Computed values

r2SCAN+rVV10 run on C8H9CuN5O3S in P-1 finished: fully spin-polarised energy range at the top of the valence band = 0.12 eV, width of the fully spin-polarized energy window above the CBM = 0.28 eV
r2SCAN+rVV10 run on NpO2(NO3)2·3H2O in P-1 finished: fully spin-polarised energy range at the top of the valence band = 1.02 eV, width of the fully spin-polarized energy window above the CBM = 0.48 eV
r²SCAN run on AgSiF6 in P-1 finished: fully spin-polarised energy range at the top of the valence band = 0.32 eV, width of the fully spin-polarized energy window above the CBM = 4.85 eV
r2SCAN+U+rVV10 run on Cu2PuCl6 in P21/c finished: fully spin-polarised energy range at the top of the valence band = 0.20 eV, width of the fully spin-polarized energy window above the CBM = 1.20 eV
r2SCAN+rVV10 run on PuSI in Pmmn finished: fully spin-polarised energy range at the top of the valence band = 1.72 eV, width of the fully spin-polarized energy window above the CBM = 1.40 eV
r2SCAN+rVV10 run on MnAu2(CN)8·8H2O in P-1 finished: fully spin-polarised energy range at the top of the valence band = 2.68 eV, width of the fully spin-polarized energy window above the CBM = 0.00 eV
r2SCAN+U run on nickel orthotitanate in Fd-3m finished: fully spin-polarised energy range at the top of the valence band = 0.77 eV, width of the fully spin-polarized energy window above the CBM = 0.66 eV
r2SCAN+U run on Rb3NpF7 in Cm finished: fully spin-polarised energy range at the top of the valence band = 2.20 eV, width of the fully spin-polarized energy window above the CBM = 0.59 eV
r2SCAN+rVV10 run on Ba4NpSe6 in R-3c finished: fully spin-polarised energy range at the top of the valence band = 0.40 eV, width of the fully spin-polarized energy window above the CBM = 0.74 eV
r2SCAN+U run on Co3TeO8 in P63mc finished: fully spin-polarised energy range at the top of the valence band = 0.28 eV, width of the fully spin-polarized energy window above the CBM = 1.56 eV
r2SCAN+U run on Na5Fe3F14 in P21/c finished: fully spin-polarised energy range at the top of the valence band = 0.30 eV, width of the fully spin-polarized energy window above the CBM = 0.25 eV
r2SCAN+U run on Zn(VO)2(PO4)2 in Fdd2 finished: fully spin-polarised energy range at the top of the valence band = 1.33 eV, width of the fully spin-polarized energy window above the CBM = 0.84 eV